Hf2Sb3Zr3 (#193)
functional: r²SCAN
cell volume V (Z = 2): 355.5 Å³

AlAs2Ga (#156)
functional: GFN1-xTB (tight binding)
cell volume V: 91.26 Å³
number of formula units Z: 1
volume per atom: 22.81 Å³

SbAuNiSn (P3m1)
functional: PBE
cell volume V: 82.06 Å³
number of formula units Z: 1

AsCs3O2S2 (#44)
functional: PET-MAD-S 1.6 (machine-learned potential)
cell volume V: 511.1 Å³
number of formula units Z: 2
volume per atom: 31.94 Å³

Ta2VCN2 (Amm2)
functional: PBE
cell volume V: 134.3 Å³
number of formula units Z: 2

BP2Sb (#156)
functional: r²SCAN+D3(BJ)
cell volume V: 70.40 Å³
number of formula units Z: 1
volume per atom: 17.60 Å³

AlAs2Ga2P (#156)
functional: LDA
cell volume V: 128.6 Å³
number of atoms in the cell: 6

delafossite CuO2Sc (#166)
functional: PBEsol
cell volume V (hexagonal axes): 151.3 Å³
number of atoms in the cell: 12

GaGeNaS4 (#14)
functional: r²SCAN+rVV10
cell volume V: 707.3 Å³
number of atoms in the cell: 28

Cr5B3 (I4/mcm)
functional: r²SCAN
cell volume V (Z = 4): 288.6 Å³

CSi5 (#44)
functional: PBEsol
cell volume V: 194.3 Å³
number of formula units Z: 2

F4Hf (#13)
functional: rev-vdW-DF2
cell volume V (10 atoms): 118.4 Å³

CoZn2In (P21)
functional: r²SCAN
cell volume V: 1294 Å³
number of formula units Z: 20

La4Pt4MgIn (P4/m)
functional: PET-OMAD-S (machine-learned potential)
cell volume V: 241.2 Å³
number of atoms in the cell: 10
volume per atom: 24.12 Å³

O8SiWY2 (#82)
functional: HSE06
cell volume V: 277.9 Å³
number of formula units Z: 2

NiFeHfO5 (P21/c)
functional: r²SCAN+U
cell volume V: 702.7 Å³
number of formula units Z: 8